{"formula": "intermetallic HfCrRuAl", "sg": "F-43m", "case": "Mo incorporated on the Cr sublattice, site fraction 1/8", "xc": "GAM", "remark": "doubtful: the moment doesn't fit the electron count, so bands are partly filled on this k-mesh", "total spin magnetic moment of the cell [Bohr magnetons]": 23.78, "largest local magnetic moment (spin contribution) [Bohr magnetons]": 3.071}
{"formula": "2H-ScCuO2", "sg": "P6_3/mmc", "case": "P incorporated on the O sublattice, site fraction 1/16", "xc": "PBEsol+U", "total spin magnetic moment of the cell [Bohr magnetons]": 1, "largest local magnetic moment (spin contribution) [Bohr magnetons]": 0.441}